C₁₄H₂₆CdN₂O₁₂ (space group P-1) | r2SCAN+rVV10 | elastic stiffness C45 7.3 GPa | elastic stiffness C46 -5.3 GPa | elastic stiffness C56 -2.2 GPa
ordered BeCd₀.₂₅Zn₀.₇₅Se₂ (space group P3m1) | PBEsol+D3(BJ) | computed minimum direct band gap 1.399 eV
NaAsS₂ (space group P2₁/c) | a thermal average over PBEsol's bands (fitted to HSE06's, with spin-orbit coupling) | HSE06 hole conductivity mass m*_cond 1.338 mₑ
beta-MoGe2 (space group I4/mmm), Lu substituting for Mo, 1 in 9 | r2SCAN | substitutional energy 0.22 eV
K₃HgN₅O₁₁ (space group Pnma) | r2SCAN | mh* along a 5.9 mₑ | mh* (∥ b) 21 mₑ | hole eff. mass (c direction) 32 mₑ
SnCu₃La₂Ge₄ (space group P-4m2) | r2SCAN | EFG tensor eigenvalue Vzz for La 3.67 ×10²¹ V/m² | (Vxx − Vyy)/Vzz at the La site 0.76 | absolute value of the nuclear quadrupole coupling constant of lanthanum 18.3 MHz | highest ν_NQR(La) 3.68 MHz | EFG tensor eigenvalue Vzz for Sn -11.8 ×10²¹ V/m² | (Vxx − Vyy)/Vzz at the Sn site 0.00
ordered ScBr₀.₅Cl₁.₅ (space group C2/m) | r2SCAN+rVV10 | EFG tensor eigenvalue Vzz for Br 4.41 ×10²¹ V/m² | (Vxx − Vyy)/Vzz at the Br site 0.34 | absolute value of the nuclear quadrupole coupling constant of bromine 32.9 MHz | highest ν_NQR(Br) 16.8 MHz
CaAu2F12 (space group C2) | r2SCAN and r2SCAN+rVV10 | high-frequency dielectric constant 2.63 | ionic dielectric constant 1.42 | optical index n 1.62 | birefringence Δn 0.014 | R (below Eg) 0.056 | αel 17.6 Å³ per formula unit
Zn₂PdBa (space group R-3m) | r2SCAN | absolute value of the nuclear quadrupole coupling constant of palladium 95.4 MHz | highest ν_NQR(Pd) 28.6 MHz | EFG tensor eigenvalue Vzz for Zn 8.64 ×10²¹ V/m² | (Vxx − Vyy)/Vzz at the Zn site 0.00 | absolute value of the nuclear quadrupole coupling constant of zinc 25.5 MHz | highest ν_NQR(Zn) 7.65 MHz
BaCu5P3 (space group Cmcm) | r2SCAN | imaginary part of the interband dielectric function at 3 eV 13 | imaginary part of the interband dielectric function at 5 eV 8.3
CuRb₂Br₃ (space group Pnma), (013)-oriented surface, terminated by 2 Br, with RbBr beneath, from the bulk band edges | HSE06 | surface electron affinity 2.20 eV
InSnAgSe₃ (space group Cmcm) | LDA | computed band-gap energy 0.51 eV
GaTl₃K₂Br₆ (space group C2/m) | r2SCAN+rVV10 | formation enthalpy -1.19 eV/atom
CuSeO3 (space group P-1), at 8 GPa | HSE06+D3(BJ) (remark: not the ground state) | computed band-gap energy 2.93 eV; vs measured: CuSeO3 (phase not stated) at ambient pressure: band gap = 3.9 eV
Pd₅TiSi (space group P4/mmm) | optB88-vdW | C33 262.4 GPa | C44 70.95 GPa | νH 0.323 | aggregate compressional wave velocity VP 5.322 km s⁻¹ | polycrystalline transverse sound velocity 2.721 km s⁻¹ | Debye characteristic temperature from elastic data 364.9 K
ZnAuMg₂ (space group Cmcm) | r2SCAN | density of electronic states at εF 0.24 per eV per atom
Zr₂SnS₃Se₃ (space group P3m1) | MACE-MPA-0+D3(BJ) (machine-learned potential) | C44 9.41 GPa | νH 0.254
AgInSe2 (space group I-42d) | HSE06 | computed Eg (with SOC) 0.90 eV; vs measured: band gap = 1.23 eV (approximate)
Na2InGa3I6 (space group C2/m) | r2SCAN+rVV10 | shortest Ga–I bond length 3.13 Å | shortest Na–I bond length 3.18 Å | shortest In–I bond length 3.37 Å
MoCs₂BrCl₅ (space group I4mm) | r2SCAN+U+rVV10 | ΔE to next VB (same spin) 0.00 eV
Ag₄CuS₂ (space group R-3m) | r2SCAN | plasma frequency 3.47 eV | root-mean-square Fermi velocity 4.80 ×10⁵ m/s | ρλ 20.8 ×10⁻¹⁶ Ω m² | minimum unscreened plasma frequency 3.27 eV | largest intraband plasma frequency 3.83 eV | resistivity–mean free path product along the best axis 17.0 ×10⁻¹⁶ Ω m²
Co₄Ni (space group I4/m) | HSE03 | computed band-gap energy 0.00 eV
Ga₆Hf₅ (space group Cmmm) | r2SCAN | Hf 5d projected DOS at the Fermi level (states/eV per Hf atom) 0.79 | Ga 4s projected DOS at the Fermi level (states/eV per Ga atom) 0.006 | Ga 4p projected DOS at the Fermi level (states/eV per Ga atom) 0.13
CoMnB₂ (space group Pmc2₁), P = 4 GPa | PBEsol | computed band-gap energy 0.00 eV
Ag2Hf(PO4)2 (space group P-3) | HSE06 | computed smallest valence-to-conduction band separation at the same k-point 4.83 eV | computed Eg (with SOC) 4.68 eV | computed direct band gap with SOC 4.78 eV
Bi₂Ba₃Te₂S₄ (space group R-3m) | r2SCAN+rVV10 | one-dimensional rms displacement of Ba atoms at 298 K 0.102 Å | one-dimensional rms displacement of Bi atoms at 298 K 0.133 Å | one-dimensional rms displacement of Te atoms at 298 K 0.114 Å | one-dimensional rms displacement of S atoms at 298 K 0.112 Å
RuOBrCl (space group Imm2) | r2SCAN+rVV10 shifted to the HSE06 gap | photon energy hν at the 10 per micron onset of direct absorption 2.02 eV | ideal solar conversion efficiency of a 0.5 micron thick PV cell without phonon-assisted absorption 23.2 %
Al₂BaTe₄ (space group I422) | r2SCAN+rVV10 | ab-plane effective electron mass 0.34 mₑ | me* along c 0.30 mₑ
Al₂RhMn (space group I4/mmm), point defect v_Mn⁰ | r2SCAN | ΔM_tot per vacancy 3.61 Bohr magnetons
PdPtCu (space group I4mm) | r2SCAN | imaginary part of the interband dielectric function at 3 eV 9.6 | imaginary part of the interband dielectric function at 5 eV 5.2
ordered Ag₂PdGa₀.₅Al₀.₅ (space group P-6m2) | r2SCAN | mean atomic volume 17.2 Å^3/atom
FeNbB (space group Pnma) | r2SCAN | magnetic polarization J 0.67 T | P(EF) -18 %